First-principles data

Calculations on Cu2SiS3 (space group Imm2) with HSE12 yield a cell volume V of 213.7 Å³, a number of formula units Z of 2 and a volume per atom of 17.80 Å³. Calculations on rhombohedral magnesium bismuth bromide (Mg$_2$BiBr) (space group R3m) with LDA yield a volume of the unit cell (hexagonal axes) of 380.9 Å³ and a number of formula units Z of 3. With GGA-PBE, we obtain for monoclinic indium aluminum gallium nitride (In$_2$Al$_3$GaN$_6$) (space group Cm) a volume of the conventional unit cell (Z = 2) of 299.7 Å³. Calculations on MnIrP (space group Pnma) with r²SCAN yield a unit-cell volume of 164.8 Å³ and a number of formula units Z of 4. With PBE+U, we obtain for SmVO4 (space group I41/amd) a unit cell volume of 348.2 Å³, a number of formula units Z of 4 and a volume per atom of 14.51 Å³. With PET-OMAD-S (machine-learned potential), we obtain for monoclinic SnSi$_4$O$_9$ (space group C2) a volume of the conventional unit cell (28 atoms) of 311.4 Å³ and a volume per atom of 11.12 Å³. With r²SCAN, we obtain for hexagonal calcium antimonide (CaSb) (space group P6$_3$/mmc) a unit cell volume (4 atoms) of 129.8 Å³. With r²SCAN, we obtain for orthorhombic Cs$_2$PdF$_3$Cl (space group Amm2) a cell volume (Z = 2) of 366.4 Å³. Calculations on monoclinic gold indium antimonide (Au$_6$In$_2$Sb) (space group C2/m) with HSE yield a cell volume of 356.2 Å³ and a number of atoms in the cell of 18. With PET-OMAD-S (machine-learned potential), we obtain for W3Mo5 (space group P-4m2) a unit-cell volume of 123.8 Å³ and a number of formula units Z of 1. With MACE-MPA-0 (machine-learned potential), we obtain for orthorhombic PZO (PbZrO$_3$) (space group Amm2) a unit cell volume (10 atoms) of 152.6 Å³ and a volume per atom of 15.26 Å³. With r²SCAN+rVV10, we obtain for rhombohedral rubidium nickel bismuth sulfide (RbNi$_3$BiS$_2$) (space group R$\bar{3}$m) a unit cell volume (hexagonal axes) of 468.5 Å³ and a number of formula units Z of 3. With r²SCAN, we obtain for ZrTi3N4 (space group Pm-3m) a conventional cell volume (8 atoms) of 81.92 Å³. With PET-OMAD-S (machine-learned potential), we obtain for tetragonal HfZrAg$_2$Cu$_2$Al$_2$ (space group P$\bar{4}$m2) a cell volume (8 atoms) of 128.7 Å³. With r²SCAN, we obtain for tetragonal titanium iron antimonide (Ti$_5$FeSb$_2$) (space group I4/mcm) a volume of the unit cell of 556.2 Å³ and a number of formula units Z of 4. Calculations on trigonal TiP$_2$O$_6$F$_2$ (space group P$\bar{3}$m1) with SevenNet-0+D3(BJ) (machine-learned potential) yield a volume of the unit cell (Z = 1) of 144.2 Å³.